Computed values

Compound & Symmetry & System & Functional & Result \\
\hline
Cu2GaAlSe2S2 & C2 & - & r2SCAN + SOC & thermoelectric power of the undoped crystal at 900 K -558 μV/K \\
TiSnO$_{3}$ & #11 & F$_{O}$, crystallographic site 2e at (0.81, 0.25, 0.33), synthesis conditions most favoring the defect & r2SCAN+rVV10 with HSE06 band edges & formation energy at the VBM for charge state +1 -1.38 eV; formation energy at the VBM for charge state 0 0.80 eV; formation energy at the VBM for charge state -1 3.46 eV \\